Computed values

PET-OMat-S (machine-learned potential) gives a phosphorus atom occupying a sulfur lattice site in stannite Ag2CdSnS4 (1 out of 16) a substitutional energy of 1.3 eV.

r2SCAN meta-GGA predicts that a tin atom occupying a tellurium lattice site in B8 magnesium telluride (1 out of 36) has a substitutional energy of 3.5 eV.

r2SCAN+rVV10 predicts that a niobium atom occupying a zirconium lattice site (site 2 of 2) in Zr3Ni4Bi2Sb2 (No. 42) (1 out of 9) has a substitutional energy of 1.7 eV.

PET-OMat-S (machine-learned potential) gives a magnesium atom occupying an indium lattice site (site 1 of 2) in RbAcIn2Br6 (No. 146) (1 out of 6) a substitutional energy of -0.1 eV.

r2SCAN meta-GGA gives Er substituting for Y in A-type Y2O3 (P-3m1) (1 in 12) (remark: doubtful) a substitutional energy of 0.6 eV.

DFT (PBEsol) gives a lead atom occupying a bismuth lattice site in YBiO3 (No. 15) (1 out of 8) a substitutional energy of 1.3 eV.

PET-OMAD-S (machine-learned potential) gives a chlorine atom occupying a sulfur lattice site in Zr2AgS4 (No. 227) (1 out of 32) a substitutional energy of 0.2 eV.

r2SCAN meta-GGA gives a bismuth atom occupying an antimony lattice site (9-fold site) in BaPd6Sb4 (No. 187) (1 out of 12) a substitutional energy of 0.6 eV.